Within r2SCAN, HfTi3Ga4 [Pmma] is found to have an avg. Bader charge (Hf) of 0.87 e, an avg. Bader charge (Ti) of 0.96 e and an avg. Bader charge (Ga) of -0.94 e.

Within r²SCAN+rVV10, Hg1 Sb2 [I41/amd, no. 141] is found to have a L* value of 91, an a* value of -1, a b* of -1 and a colour coordinate C* (CIELAB) of 1.

Within r²SCAN+U, Cl8 Li2 Na1 Pu1 [P-1, no. 2] is found to have a plutonium site moment of 3.34 μ_B.

Within r2SCAN, Al2 Ni1 Si1 [Pnma, no. 62] is found to have a volume-normalised absorption cross-section of a small spherical particle in water over 400–700 nm of 10 μm²/μm³ and a volume-normalised absorption cross-section of a small spherical particle in water over 700–1350 nm of 3.8 μm²/μm³.